First-principles data

Q: What does PET-OMat-S (machine-learned potential) give for AlGa$_2$In$_3$Sb$_6$ (Pmm2, orthorhombic)?
A: The conventional cell volume is 398.6 Å³, the number of atoms in the cell is 12 and the volume per atom is 33.21 Å³.

Q: What does r2SCAN give for PtZn$_3$Rb$_2$F$_{12}$ (R$\bar{3}$m, rhombohedral)?
A: The cell volume V (hexagonal axes, Z = 3) is 857.0 Å³.

Task: estimate the PBEsol result for PbHf$_2$Ba$_3$O$_9$ (P$\bar{3}$m1, trigonal).
Answer: unit cell volume 221.2 Å³ and number of formula units Z 1

Task: estimate the PET-OMat-S (machine-learned potential) result for lanthanum yttrium oxide (LaYO$_3$) (C2/m, monoclinic).
Answer: volume of the unit cell 305.3 Å³, number of atoms in the cell 20 and volume per atom 15.27 Å³

Q: What does PBEsol give for ZrSiC$_2$ (R3m, rhombohedral)?
A: The volume of the conventional unit cell (hexagonal axes, 48 atoms) is 631.4 Å³.

Q: What does HSE06+D3 give for Cu$_2$Ge$_2$HI$_3$ (P3m1, trigonal)?
A: The volume of the unit cell is 197.8 Å³ and the number of formula units Z is 1.

Task: estimate the WC result for Mg$_2$SrO$_3$ (Immm, orthorhombic).
Answer: unit cell volume (12 atoms) 148.1 Å³

Task: estimate the r2SCAN+rVV10 result for PaHg$_2$F$_7$ (Cc, monoclinic).
Answer: unit cell volume (40 atoms) 620.4 Å³ and volume per atom 15.51 Å³